Calculated properties

crystal	space group	functional	remark	result
Mg2CoRhSi	Pmc21	r²SCAN	-	unit cell volume (10 atoms) 149.6 Å³
Cl6VZr	Fm-3m, No. 225	GGA-PBEsol	not the ground state	unit cell volume (Z = 4) 916.9 Å³
CrNi5Pd2	I4/mmm, No. 139	r²SCAN	-	unit cell volume (16 atoms) 191.4 Å³
Co3FeMnNi2Pt	P2/m, No. 10	PET-OMat-S (machine-learned potential)	-	volume of the conventional unit cell 94.57 Å³; number of atoms in the cell 8